Calculated properties

Q: What does DFT-r2SCAN give for TaNbNiRh (space group No. 99)?
A: The bulk modulus is 222 GPa.

Task: estimate the DFT-r2SCAN result for Ni<sub>7</sub>Pt<sub>3</sub> (space group No. 12).
Answer: bulk modulus 224 GPa

Q: What does DFT-r2SCAN give for YMg4Al2 (space group Cmmm)?
A: The bulk modulus is 51 GPa.

Task: estimate the PET-MAD-S 1.6 (machine-learned potential) result for CaIn<sub>2</sub>Bi (space group No. 123).
Answer: bulk modulus 38 GPa

Task: estimate the DFT-r2SCAN result for UCo (space group I213).
Answer: bulk modulus 211 GPa

Q: What does DFT-r2SCAN give for La2Pd3AgGa4 (space group P-4m2)?
A: The bulk modulus is 102 GPa.

Task: estimate the DFT-r2SCAN result for Fe<sub>2</sub>MnSi (space group No. 225).
Answer: bulk modulus 223 GPa

Q: What does DFT-r2SCAN give for MgBeSe<sub>2</sub> (space group No. 122)?
A: The bulk modulus is 62 GPa.